DFT results

According to SevenNet-0 (machine-learned potential), Cr2V [C2/m] (remark: doubtful: it relaxed to a cell whose proportions differ from the given one's by over 8%) has a unit-cell volume (Z = 4) of 146.6 Å³. According to SOGGA, GaCo3 [I4/mmm] has a unit-cell volume (Z = 2) of 87.42 Å³. At the r2SCAN+SOC level, Ga2NbHf3N2 [P3m1] shows a unit-cell volume of 120.3 Å³ and a number of formula units Z of 1. At the r2SCAN level, InAu2Ca2 [P4/mbm] shows a unit-cell volume (10 atoms) of 243.3 Å³.